DFT results

| Compound | Symmetry | Method | Remark | Result |
|---|---|---|---|---|
| ZrNb3Mn6Si2 | P3m1 | r2SCAN meta-GGA | - | net moment per formula unit 0.00 μB |
| Ba₃La₂GeS₄ | Cm | r2SCAN meta-GGA | - | magnetic moment per formula unit 0.00 μB |
| MnFe₃ | P4/mmm | GGA-PBEsol | other calculations of this phase find no net moment | magnetic moment per formula unit 7.19 μB |
| Cs2RuBr6 | Fm-3m | r2SCAN+rVV10 | - | net moment per formula unit 0.00 μB |
| chromium(III) selenide (Cr₂Se₃) | P3̄1c | GGA-PBEsol | - | net magnetic moment 6.00 μB/formula unit |
| RbCoO₆I | P312 | TM | another spin order may be lower | M_tot per f.u. 1.00 Bohr magnetons |
| CsCoBr₃ | P6₃/mmc | GGA-PBE | - | total spin moment 0.00 μB/formula unit |
| TiCrSb | P6̄2m | rev-vdW-DF2 | another spin order may be lower | total spin moment 1.88 μB/formula unit |
| Cs₃CeBi₂S₆ | C2/m | r2SCAN+rVV10 | - | magnetic moment 1.00 μB per formula unit |
| Pd3P | Pnma | GGA-PBE | - | total spin moment per formula unit 0.00 μB |
| Tl2Pb2Te3 | R-3m | optB86b-vdW | - | magnetic moment 0.00 μB per formula unit |
| Rb₂CuAuBr₆ | C2/m | HSEsol | - | magnetic moment 0.00 μB/formula unit |
| YHf2Ir3 | P4/mmm | r2SCAN meta-GGA | - | magnetic moment 0.00 μB per formula unit |
| MnBC | P6̄m2 | DFT-LDA | another spin order may be lower | total magnetic moment 3.24 μB per formula unit |
| MnPd₂In | I4/mmm | v2-sregTM | other calculations of this phase find no net moment | magnetic moment 4.19 μB/formula unit |
| MgFeGe | P-62m | GGA-PBE | another spin order may be lower | net moment 1.97 μB/formula unit |
| FeCu2Be3 | P4/mmm | r2SCAN meta-GGA | - | total magnetic moment 2.08 μB/formula unit |
| L12 Mn₃Sb | Pm3̄m | r2SCAN meta-GGA | - | total spin moment 3.17 μB/formula unit |
| NbRuB | P-62m | r2SCAN meta-GGA | - | total spin moment 0.1 μB per formula unit |
| Nb4Zn2C | Fd-3m | r2SCAN meta-GGA | - | net moment 0.00 μB/formula unit |
| Fe₂CoNi | Pmmm | GGA-PBEsol | - | total magnetic moment 7.06 μB per formula unit |
| ZnPt(CN)₂ | Cmc2₁ | r2SCAN meta-GGA | - | total spin moment per formula unit 0.00 μB |
| Ca₃Al₂Si₂ | Immm | r2SCAN meta-GGA | - | net moment per formula unit 0.00 μB |
| vanadium(III) fluoride (VF₃) | C2/m | DFT-LDA | another spin order may be lower | total spin moment per formula unit 2.0 μB |
| Pt₃Sn₂Sb₄ | Pbca | r2SCAN meta-GGA | - | net moment 0.00 μB/formula unit |
| iron monoaluminide (FeAl) | Pm3̄m | r2SCAN+SOC | other calculations of this phase find no net moment | total magnetic moment per formula unit 0.80 μB |
| Mg₆MnGa₂ | P6̄2m | HSE06 hybrid DFT | not the ground state | net moment 4.06 μB/formula unit |
| Cu2FeGeS4 | I-42m | PBE+rVV10L | other calculations of this phase find no net moment | net magnetic moment 3.85 μB/formula unit |
| La₂Sc₂Ge₂O | I4/mmm | r2SCAN meta-GGA | - | net moment 1.67 μB/formula unit |
| MnCoIr | Imma | GGA-PBEsol | not the ground state | total spin moment 5.24 μB/formula unit |
| Cs₂AgFe₃F₁₂ | C2/m | r2SCAN meta-GGA | another spin order may be lower | magnetic moment per formula unit 5.00 μB |
| HfGeS | P4/nmm | GGA-PBEsol | - | total magnetic moment 0.00 μB per formula unit |